DFT results

HSE06 run on Ta2Pd (space group I4/mmm) finished: volume of the conventional unit cell (Z = 2) = 100.6 Å³, volume per atom = 16.77 Å³
MACE-MPA-0 (machine-learned potential) run on TiSi3O8 (space group C2) finished: unit cell volume (24 atoms) = 400.0 Å³, volume per atom = 16.67 Å³
PET-OMat-S (machine-learned potential) run on Ca8SnGeP2 (space group I4/mmm) finished: volume of the unit cell (24 atoms) = 720.1 Å³
r2SCAN run on Ba3MoS6 (space group P1) finished: unit-cell volume (Z = 8) = 2266 Å³, volume per atom = 28.32 Å³
r2SCAN run on InAlSe3 (space group R3c) finished: volume of the conventional unit cell (hexagonal axes) = 688.7 Å³, number of formula units Z = 6, volume per atom = 22.96 Å³
rev-vdW-DF2 run on La12Cu5AlSi3S28 (space group P1) finished: volume of the conventional unit cell (Z = 1) = 1079 Å³
PBE run on ZnBi (space group Pbca) finished: unit cell volume (Z = 8) = 449.0 Å³
SevenNet-l3i5 (machine-learned potential) run on Li2TaNbO6 (space group R3) finished: cell volume (hexagonal axes) = 330.4 Å³, number of atoms in the cell = 30
rVV10 run on L10 PdZn (space group P4/mmm) finished: cell volume V (Z = 1) = 29.59 Å³
r2SCAN run on Si2ON2 (space group Cmc21) finished: cell volume V (20 atoms) = 237.4 Å³, volume per atom = 11.87 Å³
PBEsol run on Pb3TeSeI2 (space group Cm) finished: volume of the unit cell = 512.9 Å³, number of formula units Z = 2
r2SCAN run on alpha-Ge3N4 finished: conventional cell volume (Z = 4) = 348.2 Å³, volume per atom = 12.44 Å³
PBEsol run on Al4NAs2Sb (space group R3m) finished: conventional cell volume (hexagonal axes) = 502.0 Å³, number of atoms in the cell = 24
PBEsol run on K2NiF4-type Sr2SnO4 (space group I4/mmm) finished: cell volume V = 207.3 Å³, number of formula units Z = 2
PBEsol run on Pb4Cd2TeSe5 (space group C2) finished: unit cell volume = 653.8 Å³, number of atoms in the cell = 24, volume per atom = 27.24 Å³
PBE run on SnGeO4 (space group Cmmm) finished: cell volume = 137.8 Å³, number of formula units Z = 2
PET-OMat-S (machine-learned potential) run on CrFePt2Pd2Cu2 (space group C222) (remark: not the ground state) finished: unit cell volume = 223.6 Å³, number of formula units Z = 2
PBEsol run on Li2InAl (space group Fm-3m) finished: unit cell volume = 269.1 Å³, number of formula units Z = 4, volume per atom = 16.82 Å³
r2SCAN+rVV10 run on InReO4F2 (space group P-1) finished: cell volume = 230.4 Å³, number of atoms in the cell = 16, volume per atom = 14.40 Å³
PBEsol run on GaAl3N4 (space group P3m1) finished: unit cell volume = 85.51 Å³, number of formula units Z = 1
r2SCAN run on SrRhAsF (space group P4/nmm) finished: conventional cell volume (Z = 2) = 147.3 Å³
r2SCAN run on FeMoN2 (space group P63/mmc) finished: unit-cell volume = 77.68 Å³, number of atoms in the cell = 8
PBE run on Hf3ZrO8 (space group Amm2) finished: unit cell volume = 273.3 Å³, number of formula units Z = 2, volume per atom = 11.39 Å³
RPBE run on NbN (space group Fm-3m) finished: cell volume V = 87.49 Å³, number of formula units Z = 4, volume per atom = 10.94 Å³